crystal & space group & method & result \\
\hline
Ta4MnCo & #97 & r2SCAN & unit cell volume (12 atoms) 189.6 Å³; volume per atom 15.80 Å³ \\
BiRuTaO7 & #4 & r2SCAN+rVV10 & unit cell volume (Z = 8) 1022 Å³ \\
Cu2CaSiTe4 & #42 & r2SCAN & unit cell volume 945.6 Å³; number of atoms in the cell 32; volume per atom 29.55 Å³ \\
AgAuAl2S4 & #17 & PET-OMat-S+D3(BJ) (machine-learned potential) & unit cell volume 330.7 Å³; number of atoms in the cell 16 \\
gold & #166 & EAM (force field) & unit cell volume (hexagonal axes) 151.6 Å³; number of atoms in the cell 9 \\
Ga2BiSbO8 & #65 & BEEF-vdW & unit cell volume (Z = 2) 284.1 Å³ \\
CdHgTe2 & #31 & Stillinger-Weber (force field) & unit cell volume 292.6 Å³; number of formula units Z 2 \\
La2Mn2Al2C & #12 & r2SCAN & unit cell volume (14 atoms) 292.4 Å³; volume per atom 20.89 Å³ \\
HfZrInN & #164 & MACE-MPA-0 (machine-learned potential) & unit cell volume (8 atoms) 137.6 Å³; volume per atom 17.21 Å³ \\
cadmium metastannate & #8 & r2SCAN & unit cell volume 251.2 Å³; number of atoms in the cell 20 \\
SrYPt4 & F-43m & r2SCAN & unit cell volume 461.5 Å³; number of atoms in the cell 24 \\
H2InI2Br3 & P1 & r2SCAN+D3(BJ) & unit cell volume 257.1 Å³; number of formula units Z 1; volume per atom 32.14 Å³ \\